Computed values

We ran r2SCAN+rVV10 on trigonal BiGeS7Sb3 (space group P3m1) and found that its unit-cell volume is 286.8 Å³ and its number of formula units Z is 1. When cubic Ir7Ta (space group Fm-3m) is calculated with r2SCAN, the unit-cell volume is 464.6 Å³ and the number of atoms in the cell is 32. When tetragonal CoIr3 (space group I4/mmm) is calculated with r2SCAN, the unit-cell volume is 108.5 Å³ and the number of atoms in the cell is 8. When tetragonal BaBrKSe (space group P4/mmm) is calculated with rMS-RPBEl, the unit-cell volume (4 atoms) is 154.4 Å³ and the volume per atom is 38.61 Å³. We ran r2SCAN+rVV10 on monoclinic AgFeSe2 (space group Pc) and found that its unit-cell volume is 185.9 Å³ and its number of formula units Z is 2. We ran r2SCAN+rVV10 on tetragonal BaBi2Pb (space group P4/mmm) and found that its unit-cell volume (4 atoms) is 133.3 Å³. When Cr3Si-type Nb3Si is calculated with PBEsol, the unit-cell volume (Z = 2) is 129.5 Å³ and the volume per atom is 16.19 Å³. We ran MACE-MPA-0 (machine-learned potential) on orthorhombic BCInV5 (space group Imm2) and found that its unit-cell volume (16 atoms) is 198.2 Å³. We ran MACE-MPA-0 (machine-learned potential) on rhombohedral Mg2O5SnZn2 (space group R3m) and found that its unit-cell volume (hexagonal axes, Z = 3) is 403.0 Å³. We ran r2SCAN+D3(BJ) on pyrite-type GeN2 (space group Pa-3) and found that its unit-cell volume (Z = 4) is 101.5 Å³ and its volume per atom is 8.455 Å³. We ran PBEsol on tetragonal S4TiZr (space group P-4m2) and found that its unit-cell volume is 112.8 Å³, its number of formula units Z is 1 and its volume per atom is 18.80 Å³. When orthorhombic Al3B5N8 (space group Amm2) is calculated with r2SCAN+D3(BJ), the unit-cell volume (32 atoms) is 347.7 Å³ and the volume per atom is 10.87 Å³. We ran PBEsol on monoclinic Cd2HfO6Sn (space group P21/c) and found that its unit-cell volume is 244.6 Å³, its number of atoms in the cell is 20 and its volume per atom is 12.23 Å³. We ran SevenNet-0 (machine-learned potential) on hexagonal Cu2InSb (space group P-6m2) and found that its unit-cell volume (Z = 1) is 77.33 Å³. When Fe2Ga4Al (space group P4/mbm) is calculated with r2SCAN, the unit-cell volume (Z = 2) is 202.7 Å³. We ran r2SCAN on tetragonal GaPd2SnSr (space group P4/nmm) and found that its unit-cell volume (10 atoms) is 217.3 Å³. We ran r2SCAN on Heusler Ni2ZrGa (space group Fm-3m) and found that its unit-cell volume is 222.9 Å³, its number of atoms in the cell is 16 and its volume per atom is 13.93 Å³. We ran r2SCAN on Ba2NiAsN (space group P4/mmm) and found that its unit-cell volume (Z = 1) is 120.4 Å³ and its volume per atom is 24.08 Å³. We ran PBEsol on trigonal Al2InN3 (space group P3m1) and found that its unit-cell volume is 72.39 Å³ and its number of formula units Z is 1. When monoclinic Bi2KNbSe6 (space group C2/m) is calculated with PBEsol, the unit-cell volume is 1162 Å³, the number of atoms in the cell is 40 and the volume per atom is 29.05 Å³. When monoclinic IrSbScTe5 (space group C2/m) is calculated with r2SCAN+rVV10, the unit-cell volume is 913.3 Å³, the number of formula units Z is 4 and the volume per atom is 28.54 Å³. We ran r2SCAN on tetragonal Ga3Re4Si5 (space group P4mm) and found that its unit-cell volume is 161.2 Å³ and its number of atoms in the cell is 12. We ran optPBE-vdW on orthorhombic Cu2NiRh (space group Pmm2) and found that its unit-cell volume is 50.07 Å³, its number of atoms in the cell is 4 and its volume per atom is 12.52 Å³. We ran r2SCAN on hexagonal Li3Sb and found that its unit-cell volume is 158.8 Å³ and its number of atoms in the cell is 8.